Simulation summary

When TiGe2O6 in C2 is calculated with LDA+U, the unit cell volume is 259.3 Å³ and the number of atoms in the cell is 18.

When strontium nitride iodide in R-3m is calculated with HSE06+D3, the unit-cell volume (hexagonal axes, Z = 3) is 305.5 Å³.

When actinium phosphide in P6₃/mmc is calculated with r2SCAN, the unit-cell volume is 757.2 Å³ and the number of formula units Z is 12.

We ran r2SCAN on Sc₂CoAl₄Ge₂ in I4/mmm and found that its unit-cell volume is 302.4 Å³ and its number of formula units Z is 2.

We ran r2SCAN on In₂GaN₃ in P3m1 and found that its conventional cell volume is 170.7 Å³ and its number of atoms in the cell is 12.

When ordered PdGe₀.₂₅Si₀.₇₅ in Pm is calculated with SevenNet-0 (machine-learned potential) (remark: doubtful: it relaxed to a cell whose proportions differ from the given one's by over 8%), the unit-cell volume is 122.4 Å³ and the number of atoms in the cell is 8.

When Sn₂GeSiO₈ in Pmmm is calculated with PET-OMAD-S (machine-learned potential), the cell volume V is 125.9 Å³ and the number of formula units Z is 1.

When Sr₃Ca₃Pt₃Ag₂Au in C2 is calculated with PBEsol, the cell volume V is 609.8 Å³ and the number of formula units Z is 2.

We ran PET-OMAD-S (machine-learned potential) on VPdGe in P4/nmm and found that its unit cell volume (Z = 2) is 86.38 Å³.

We ran PET-OMAD-S (machine-learned potential) on In₆P₅Sb in Cm and found that its unit cell volume is 642.0 Å³ and its number of formula units Z is 2.

When gold in R-3m is calculated with EAM (force field), the cell volume (hexagonal axes, 9 atoms) is 153.1 Å³.

When Sc₂SbSe in P4/mmm is calculated with HSE06, the volume of the unit cell is 91.28 Å³ and the number of atoms in the cell is 4.

We ran rev-vdW-DF2 on barium disulfide in C2/c and found that its cell volume (Z = 4) is 348.1 Å³ and its volume per atom is 29.01 Å³.

We ran PBEsol on BaNiAs in P6₃/mmc and found that its unit cell volume (Z = 2) is 138.1 Å³.

When Ga₅N₂As₃ in Imm2 is calculated with PBEsol, the unit cell volume is 348.3 Å³ and the number of formula units Z is 2.

We ran PBEsol on ordered SrHf₀.₅Ti₀.₅O₃ in P4/mcc and found that its volume of the conventional unit cell is 254.6 Å³ and its number of atoms in the cell is 20.

We ran rev-vdW-DF2 on TiPtTe₄ in P2/m and found that its conventional cell volume is 159.9 Å³ and its number of formula units Z is 1.

When VNi2Pd in P4/mmm is calculated with r2SCAN, the conventional cell volume (4 atoms) is 48.93 Å³.

We ran r2SCAN on ScMg₂Au in P4mm and found that its unit cell volume is 81.84 Å³ and its number of formula units Z is 1.

When diniobium nitride in P-3m1 is calculated with PET-OMat-S (machine-learned potential), the volume of the unit cell (3 atoms) is 41.94 Å³.

We ran PET-OMat-S (machine-learned potential) on TiSi₅N₈ in I-4 and found that its unit cell volume (Z = 2) is 287.8 Å³.

When WReO6 in P4/mmm is calculated with PBE, the cell volume V is 109.7 Å³, the number of formula units Z is 1 and the volume per atom is 13.71 Å³.

We ran PET-OMat-S (machine-learned potential) on Sn₅Pb₄Si₃ in P3m1 and found that its volume of the unit cell is 412.3 Å³, its number of formula units Z is 1 and its volume per atom is 34.36 Å³.

We ran r2SCAN on BaCaPd₄Si₄ in P4/mmm and found that its conventional cell volume is 585.3 Å³, its number of formula units Z is 3 and its volume per atom is 19.51 Å³.

We ran HSE06 on BaGd₂ZnO₅ in Pnma and found that its unit-cell volume (36 atoms) is 514.8 Å³ and its volume per atom is 14.30 Å³.

We ran SevenNet-l3i5 (machine-learned potential) on pyrochlore lanthanum zirconate and found that its cell volume is 1292 Å³, its number of formula units Z is 8 and its volume per atom is 14.69 Å³.

We ran r²SCAN+rVV10 on tetragonal scheelite bismuth vanadate in I4₁/a and found that its unit cell volume (24 atoms) is 301.7 Å³.

We ran PBEsol on LaNiO₆Br in P312 (remark: not the ground state; doubtful: two programs disagree under PBEsol) and found that its unit cell volume (9 atoms) is 112.8 Å³.

When Sn₂GeSSe₅ in Cm is calculated with vdW-DF3-opt1, the unit-cell volume (18 atoms) is 435.8 Å³.

We ran r2SCAN on CrThS3 in Pnma and found that its volume of the unit cell (20 atoms) is 416.2 Å³.

When Al₂SeSBr₂ in P-1 is calculated with HSE06+D3, the cell volume V (12 atoms) is 345.8 Å³ and the volume per atom is 28.82 Å³.

We ran PET-OMat-S (machine-learned potential) on ScInN₂ in C2/m and found that its unit cell volume is 294.7 Å³, its number of formula units Z is 6 and its volume per atom is 12.28 Å³.